Computed values

chalcopyrite CuInS<sub>2</sub>, (100) biaxial strain, ε = -3% by AM05 → lowest optical phonon at the zone centre (negative if imaginary) 64.73 cm⁻¹
BaAl2O4 (C2), -1.2% uniaxial strain along [001] by r²SCAN (remark: doubtful) → lowest optical phonon at the zone centre (negative if imaginary) 48.19 cm⁻¹, mean electronic relative permittivity 2.860, long-wavelength refractive index (mean over directions) 1.691 [measured: unstrained BaAl2O4 (P63): refractive index 1.683 (at 589 nm)]
In<sub>7</sub>P<sub>2</sub>As<sub>2</sub>Sb<sub>3</sub> (R3m, rhombohedral), uniaxial [0001] strain of -2.4% by PET-OMat-S (machine-learned potential) → lowest optical phonon at the zone centre (negative if imaginary) 17.93 cm⁻¹
Sc2In2AlN5 (R3m) by GGA-PBEsol → lowest optical phonon at the zone centre (negative if imaginary) 83.83 cm⁻¹, mean electronic relative permittivity 8.580, lattice thermal conductivity across the c axis at 300 K 8.020 W/(m K), long-wavelength refractive index (mean over directions) 2.929, birefringence (extraordinary less ordinary index) -0.029
SrCaNBr (P-3m1, trigonal), lattice fixed to that of SrCaNI by r²SCAN → lowest optical phonon at the zone centre (negative if imaginary) 36.38 cm⁻¹, mean electronic relative permittivity 4.439, long-wavelength refractive index (mean over directions) 2.107, birefringence (extraordinary less ordinary index) -0.048
Hf<sub>2</sub>AlC MAX phase by SevenNet-0 (machine-learned potential) → lowest optical phonon at the zone centre (negative if imaginary) 38.14 cm⁻¹
BaMg<sub>2</sub>As<sub>2</sub>O<sub>8</sub> (R-3, rhombohedral), under 3 GPa pressure by GGA-PBEsol → lowest optical phonon at the zone centre (negative if imaginary) 92.70 cm⁻¹, mean electronic relative permittivity 3.332, long-wavelength refractive index (mean over directions) 1.825, birefringence (extraordinary less ordinary index) -0.024
La2PdCuGe2 (P-6m2) by GGA-PBEsol → lowest optical phonon at the zone centre (negative if imaginary) 23.01 cm⁻¹